Sr24CoIr7O48 in P-1, No. 2 by r²SCAN => unit cell volume (Z = 1) 1119 Å³